crystal & symmetry & case & method & result \\
\hline
ordered Mg0.5Cd0.5Se0.25Te0.75 & Fmm2, #42 & - & DFT-r2SCAN & lowest zone-center optical phonon frequency (negative if imaginary) 45.91 1/cm; orientation-averaged phonon thermal conductivity at room temperature 5.117 W/(m·K); orientation-averaged phonon thermal conductivity at room temperature for isotopically pure material 5.240 W/(m·K) \\
Ba2HgO3 & R-3m & - & MACE-MPA-0 (machine-learned potential) & lowest zone-center optical phonon frequency (negative if imaginary) 42.32 1/cm \\
Cd2Se3Te3Zn4 & P3m1, #156 & - & Stillinger-Weber (force field) & lowest zone-center optical phonon frequency (negative if imaginary) 29.69 1/cm \\
Ag3BiSe4 & I-42m, #121 & - & vdW-DF-cx & lowest zone-center optical phonon frequency (negative if imaginary) 17.97 1/cm \\
B1 PbS & - & under uniaxial strain of +0.5% in the [110] direction & optB88-vdW & lowest zone-center optical phonon frequency (negative if imaginary) 31.82 1/cm \\
ordered ZnSn0.5Si0.5O3 & R3, #146 & (11-20) biaxial strain, ε∥ = +3.6%, ε⊥ = 0 & DFT-PBEsol & lowest zone-center optical phonon frequency (negative if imaginary) 81.24 1/cm; direction-averaged optical dielectric constant 4.875; orientationally averaged refractive index in the long-wavelength limit 2.208 \\
Bi2As2STe5 & R3m & - & r²SCAN+rVV10 & lowest zone-center optical phonon frequency (negative if imaginary) 15.18 1/cm \\
CdK2SiTe4 & I-42m, #121 & - & PET-OMAD-S (machine-learned potential) & lowest zone-center optical phonon frequency (negative if imaginary) 39.78 1/cm \\
PtSi2 & Pnnm, #58 & - & DFT-r2SCAN & lowest zone-center optical phonon frequency (negative if imaginary) 94.53 1/cm \\
B11 AgTi & - & under uniaxial strain of +0.8% in the [110] direction & HISS & lowest zone-center optical phonon frequency (negative if imaginary) 89.44 1/cm \\
ZnPtAs & F-43m & on the lattice of MgPtAs & DFT-PBEsol & lowest zone-center optical phonon frequency (negative if imaginary) 113.4 1/cm; λ 0.963; mean free path of electrons at room temperature 3.716 nm \\
V2IrC & R3m & +1% uniaxial strain along [11-20] & DFT-HSE06 & lowest zone-center optical phonon frequency (negative if imaginary) 131.7 1/cm \\